DFT results

[r2SCAN+rVV10] KRaS₄V (P2₁/m): effective electron mass in the b direction = 1.2 m_e, me* (⊥ ab) = 3.0 m_e, electron mass parallel to the a-axis = 4.5 m_e
[DFT-PBEsol] Hg₄S₃Se₃Zn₂ (P3m1), (0001) plane strained biaxially by -2.25%: volume per atom = 24.2 Å³/atom
[rVV10] C4H8N2O2Se (P-1), +1.5% uniaxial strain along [010]: calculated electronic band gap = 2.19 eV
[r2SCAN+rVV10] Au₂F₈Pt (P1̄), absolute temperature 300 K: 100 × F_cubic/F_harmonic at classical thermal displacements = 17, four-phonon percentage of the total scattering rate of heat-carrying phonons = 21, wave-like tunneling share of κL in percent = 11
[DFT-r2SCAN] Cs₂O₈Pt₃ (C2/m): electric field gradient Vzz at Cs = -20.1 ×10²¹ V/m², EFG asymmetry parameter η at the Cs site = 0.17, abs(CQ) for Cs = 1.67 MHz, highest nuclear quadrupole resonance frequency of cesium = 0.357 MHz
[DFT-r2SCAN] Hf3Mo3As2P (P-62m): bulk modulus = 202 GPa
[rev-vdW-DF2] ZrNbPt12Sb2 (I4/mmm) (remark: doubtful: it includes the strain energy of another functional's geometry): formation energy from the elements = -0.48 eV per atom
[DFT-r2SCAN] ClLi(101̄0) surface (P6₃mc): valence band maximum below the vacuum level = 7.81 eV
[DFT-r2SCAN] HfIr₆Mo (P4/mmm): volume per atom = 14.9 Å³/atom
[r2SCAN+rVV10] ClHOPb (C2/m): calculated min. direct gap = 3.25 eV, calculated band gap with SOC = 2.96 eV
[DFT-r2SCAN] As₃Rh₆ScSi (P6̄m2): nearest-neighbour bond length d(Rh–As) = 2.39 Å, nearest-neighbour bond length d(Rh–Si) = 2.46 Å, nearest-neighbour bond length d(Sc–As) = 2.97 Å
[r2SCAN+rVV10] Fm-3m CaS(100) on F-43m GaP(110): ideal work of separation (W_sep) = 0.340 J m⁻², minimum atom–atom distance between film and substrate = 2.48 Å, interfacial dipole energy = -1.23 eV
[DFT-HSE06] Fe₂GeO₅ (Ima2): net magnetization = 0.00 μB per atom
[DFT-r2SCAN] O₆TeY₂ (P2₁/c), absolute temperature 600 K: 100 × F_cubic/F_harmonic at classical thermal displacements = 19, four-phonon percentage of the total scattering rate of heat-carrying phonons = 14, wave-like tunneling share of κL in percent = 21
[r2SCAN shifted to the HSE06 gap] IrLaSe₃ (Pnma): calculated absorption onset energy minus bandgap = 0.45 eV, photon energy at which the direct absorption coefficient reaches 10 μm⁻¹ = 1.74 eV, direct absorption coefficient at 589 nm = 35 per μm, photovoltaic efficiency limit of a 0.5 μm film from direct optical transitions = 23.2 %
[DFT (LDA)] As₂AuIn₃S₂ (P4̄m2): formation energy from the elements = -0.26 eV per atom